Calculated properties

Q: What does r2SCAN+rVV10 give for AgNiPS4 (space group C2)?
A: The unit-cell volume is 294.7 Å³, the number of formula units Z is 2 and the volume per atom is 21.05 Å³.

Q: What does WC give for α-tellurium dioxide?
A: The unit-cell volume (Z = 4) is 172.9 Å³.